First-principles data

| crystal | space group | theory | remark | result |
|---|---|---|---|---|
| orthorhombic ScNiGa | Imma, #74 | r2SCAN meta-GGA | - | unit cell volume (12 atoms) 180.3 Å³ |
| cubic ordered Ba<sub>0.75</sub>Ca<sub>0.25</sub> | Fm-3m, #225 | rMS-RPBEl | - | unit cell volume (16 atoms) 990.2 Å³; volume per atom 61.89 Å³ |
| cubic Mg<sub>2</sub>CdPr | Fm-3m, #225 | DFT (PBE) | - | unit cell volume 394.1 Å³; number of formula units Z 4 |
| tetragonal CoPt<sub>2</sub>Ni | I4/mmm, #139 | PET-OMat-S (machine-learned potential) | - | unit cell volume (Z = 2) 107.0 Å³ |
| LaSnTaO6 | Pc | r2SCAN+rVV10 | - | unit cell volume (Z = 8) 943.9 Å³ |
| LuCuSi | P63/mmc | SevenNet-0 (machine-learned potential) | - | unit cell volume (Z = 2) 105.4 Å³ |
| hexagonal close-packed La | - | DFT (PBEsol) | - | unit cell volume 68.82 Å³; number of atoms in the cell 2 |
| Mg3PbSe4 | Pm-3m | PET-OMAD-S (machine-learned potential) | - | unit cell volume 182.5 Å³; number of formula units Z 1; volume per atom 22.82 Å³ |
| tetragonal Li<sub>3</sub>AlN<sub>2</sub> | I4<sub>1</sub>/amd, #141 | DFT (PBEsol) | - | unit cell volume (Z = 8) 492.7 Å³; volume per atom 10.26 Å³ |
| GeTiN2O | I4mm | r2SCAN meta-GGA | - | unit cell volume (10 atoms) 136.5 Å³ |
| monoclinic Hf<sub>2</sub>Co<sub>3</sub>Ni<sub>4</sub> | C2, #5 | r2SCAN meta-GGA | - | unit cell volume 228.2 Å³; number of atoms in the cell 18 |
| monoclinic Sc<sub>2</sub>V<sub>3</sub>O<sub>8</sub> | C2/m, #12 | SevenNet-0 (machine-learned potential) | - | unit cell volume (Z = 2) 297.3 Å³; volume per atom 11.44 Å³ |
| SnPbGe2Si16 | Pm | DFT (PBE) | - | unit cell volume (Z = 1) 445.0 Å³; volume per atom 22.25 Å³ |
| orthorhombic CaLaSn<sub>2</sub> | Amm2, #38 | r2SCAN meta-GGA | - | unit cell volume (Z = 2) 250.0 Å³ |
| monoclinic Ca<sub>2</sub>IrPdZn | Cm, #8 | HSE06 hybrid DFT | - | unit cell volume 209.1 Å³; number of formula units Z 2 |
| orthorhombic RbSi<sub>3</sub>As<sub>3</sub> | Pmn2<sub>1</sub>, #31 | r2SCAN meta-GGA | - | unit cell volume (14 atoms) 374.5 Å³; volume per atom 26.75 Å³ |
| tetragonal Li<sub>4</sub>SnS<sub>4</sub> | I-42m, #121 | DFT-LDA | - | unit cell volume 359.8 Å³; number of formula units Z 2 |
| orthorhombic AlB<sub>3</sub>N<sub>4</sub> | Imm2, #44 | GFN1-xTB (tight binding) | doubtful: it relaxed to a cell whose proportions differ from the given one's by over 8% | unit cell volume (16 atoms) 184.6 Å³ |
| monoclinic TaNbS<sub>4</sub> | Pm, #6 | r2SCAN+D3(BJ) | - | unit cell volume 116.5 Å³; number of formula units Z 1 |
| trigonal Cu<sub>5</sub>Zn<sub>4</sub>Al | P-3m1, #164 | r2SCAN meta-GGA | - | unit cell volume (Z = 2) 257.6 Å³ |
| monoclinic Li<sub>4</sub>ScNbN<sub>4</sub> | P2/m, #10 | DFT (PBEsol) | - | unit cell volume (10 atoms) 93.81 Å³ |
| MAX-phase Ti<sub>2</sub>GeC | - | OFR2 | - | unit cell volume (8 atoms) 105.2 Å³ |
| Ta4GaGeC2 | P-6m2 | r2SCAN meta-GGA | - | unit cell volume (Z = 1) 113.7 Å³ |
| trigonal Al<sub>3</sub>BC<sub>2</sub> | P-3m1, #164 | HSE06 hybrid DFT | - | unit cell volume (12 atoms) 139.7 Å³ |